DFT results

Task: estimate the DFT-r2SCAN result for Rh4LaO8 (C2/m, no. 12).
Answer: E_above_hull 80 meV/atom, E_coh 5.13 eV per atom, total DOS at the Fermi energy 0.16 per eV per atom, band-structure Sommerfeld coefficient γ_band 4.8 mJ/(mol K²) and ρ_calc 6.16 g/cc

Task: estimate the DFT-r2SCAN result for AlCo3Y2 (P6_3/mmc, no. 194).
Answer: E_above_hull 37 meV/atom, E_coh 4.56 eV per atom, total DOS at the Fermi energy 0.59 per eV per atom, band-structure Sommerfeld coefficient γ_band 8.34 mJ/(mol K²) and ρ_calc 6.30 g/cc

Task: estimate the DFT-r2SCAN result for VCa2N3 (C2/c, no. 15).
Answer: heat capacity Cv at 50 K 13.8 J/(mol K), heat capacity Cv at 100 K 47.4 J/(mol K), heat capacity Cv at 200 K 91.2 J/(mol K), heat capacity Cv at 298 K 113.4 J/(mol K), heat capacity Cv at 600 K 137.4 J/(mol K) and heat capacity Cv at 1000 K 145.2 J/(mol K)

Q: What does DFT-r2SCAN give for ScNiRhZn (F-43m)?
A: The E_above_hull is 51 meV/atom, the E_coh is 4.51 eV per atom, the total DOS at the Fermi energy is 0.48 per eV per atom, the band-structure Sommerfeld coefficient γ_band is 4.56 mJ/(mol K²) and the ρ_calc is 8.00 g/cc.

When CoSi2 (Fm-3m) is measured, the Sommerfeld coefficient is 3.69 mJ/(mol K²) (low-temperature specific heat).
Task: estimate the PBEsol+DMFT result for CoSi2 (I4/mcm).
Answer: Sommerfeld constant 2.859 mJ/(mol K²)

Q: What does DFT-r2SCAN give for Ru2Sc3 (P4/mmm, no. 123)?
A: The E_above_hull is 80 meV/atom, the E_coh is 5.42 eV per atom, the total DOS at the Fermi energy is 0.69 per eV per atom, the band-structure Sommerfeld coefficient γ_band is 8.10 mJ/(mol K²) and the ρ_calc is 6.17 g/cc.

Q: What does PBEsol+DMFT give for a (100) slab of RhIr2Fe (~8 Å thick ({110} of the parent tetragonal lattice), outermost Fe replaced by Ru)?
A: The Sommerfeld constant is 28.612 mJ/(mol K²).

Q: What does r2SCAN+U give for Ni3PaB4O12 (C2, no. 5)?
A: The E_above_hull is 86 meV/atom, the total DOS at the Fermi energy is 0.10 per eV per atom, the band-structure Sommerfeld coefficient γ_band is 4.8 mJ/(mol K²), the ρ_calc is 5.39 g/cc and the formation energy per atom including spin-orbit coupling is -2.324 eV per atom.

Q: What does PBEsol+DMFT give for Co2BaSb2 (Fmmm, no. 69)?
A: The Sommerfeld constant is 30.455 mJ/(mol K²).

Q: What does DFT-r2SCAN give for sodium lutetium sulfide (NaLuS2) (R-3m, no. 166)?
A: The phonon entropy at 50 K is 11.6 J/(mol K), the phonon entropy at 100 K is 39.6 J/(mol K), the phonon entropy at 200 K is 90.4 J/(mol K), the phonon entropy at 298 K is 126.0 J/(mol K), the phonon entropy at 600 K is 193.2 J/(mol K) and the phonon entropy at 1000 K is 243.6 J/(mol K).

Q: What does DFT-r2SCAN give for Sn2In9Ba3 (Immm, no. 71)?
A: The E_above_hull is 55 meV/atom, the E_coh is 2.91 eV per atom, the total DOS at the Fermi energy is 0.42 per eV per atom, the band-structure Sommerfeld coefficient γ_band is 13.7 mJ/(mol K²), the ρ_calc is 6.57 g/cc and the formation energy per atom including spin-orbit coupling is -0.472 eV per atom.

Q: What does PBEsol+DMFT give for Co4Rh (R-3m, no. 166)?
A: The Sommerfeld constant is 58.70 mJ/(mol K²).

Q: What does DFT-r2SCAN give for Mo3W2Sc (P4/mmm, no. 123)?
A: The E_above_hull is 81 meV/atom, the E_coh is 6.07 eV per atom, the total DOS at the Fermi energy is 0.72 per eV per atom, the band-structure Sommerfeld coefficient γ_band is 10.20 mJ/(mol K²), the ρ_calc is 11.74 g/cc and the formation energy per atom including spin-orbit coupling is 0.084 eV per atom.

Task: estimate the r2SCAN+rVV10 result for IrRhBa2Ge2 (P-4m2, no. 115).
Answer: E_above_hull 0.0 meV/atom, E_coh 5.05 eV per atom, total DOS at the Fermi energy 0.44 per eV per atom, band-structure Sommerfeld coefficient γ_band 6.18 mJ/(mol K²), ρ_calc 7.01 g/cc and formation energy per atom including spin-orbit coupling -0.700 eV per atom

Q: What does PBEsol+DMFT give for molybdenum disulfide (MoS2) (R-3m, no. 166)?
A: The Sommerfeld constant is 3.312 mJ/(mol K²).

Task: estimate the PBEsol+DMFT result for Bi2NiCoIn2 (R3m, no. 160).
Answer: Sommerfeld constant 9.126 mJ/(mol K²)

Task: estimate the r2SCAN+U result for Fe2CuSr3O9 (P-3m1, no. 164).
Answer: E_above_hull 48 meV/atom, total DOS at the Fermi energy 0.31 per eV per atom, band-structure Sommerfeld coefficient γ_band 11.1 mJ/(mol K²) and ρ_calc 5.71 g/cc

Task: estimate the PBEsol+DMFT result for SrCuTeO6 (P312).
Answer: Sommerfeld constant 13.815 mJ/(mol K²)

Task: estimate the PBEsol+DMFT result for NiTi3 (I4/mmm, no. 139).
Answer: Sommerfeld constant 19.516 mJ/(mol K²)

Q: What does harmonic phonons in HSE06 (as a correction to r2SCAN's) give for Zr3GeO8 (I-42m, no. 121)?
A: The phonon entropy at 298 K calculated with the HSE06 hybrid functional is 203 J/(mol K), the lattice heat capacity at 298 K from HSE06 harmonic phonons is 218 J/(mol K), the upper-to-lower edge frequency ratio of the lowest phonon band gap (HSE06, 1 if no gap) is 1.02, the HSE06 highest zone-center phonon frequency without the non-analytical correction is 777 cm-1, the minimum phonon frequency ω_min from the HSE06 hybrid functional (negative if imaginary, otherwise 0) is 0 cm-1 and the lowest zone-center optical phonon frequency (HSE06, imaginary shown as negative) is 129 cm-1.

Task: estimate the DFT-r2SCAN result for Pt3Bi2Te2 (C2/m).
Answer: E_above_hull 61 meV/atom, E_coh 4.02 eV per atom, total DOS at the Fermi energy 0.51 per eV per atom, band-structure Sommerfeld coefficient γ_band 8.40 mJ/(mol K²), ρ_calc 12.29 g/cc and formation energy per atom including spin-orbit coupling -0.214 eV per atom

Task: estimate the DFT-r2SCAN result for Pt13Co3 (Amm2, no. 38).
Answer: E_above_hull 88 meV/atom, E_coh 5.52 eV per atom, total DOS at the Fermi energy 0.97 per eV per atom, band-structure Sommerfeld coefficient γ_band 36.6 mJ/(mol K²), ρ_calc 19.03 g/cc and formation energy per atom including spin-orbit coupling -0.010 eV per atom

Task: estimate the r2SCAN+rVV10 result for titanium oxyfluoride (TiOF2) (C222_1, no. 20).
Answer: phonon entropy at 50 K 4.4 J/(mol K), phonon entropy at 100 K 17.6 J/(mol K), phonon entropy at 200 K 50.0 J/(mol K), phonon entropy at 298 K 78.0 J/(mol K), phonon entropy at 600 K 138.4 J/(mol K) and phonon entropy at 1000 K 186.8 J/(mol K)

Q: What does DFT-r2SCAN give for V12FeGe3 (Pmmm)?
A: The E_above_hull is 7 meV/atom, the E_coh is 4.83 eV per atom, the total DOS at the Fermi energy is 0.99 per eV per atom, the band-structure Sommerfeld coefficient γ_band is 37.3 mJ/(mol K²) and the ρ_calc is 7.03 g/cc.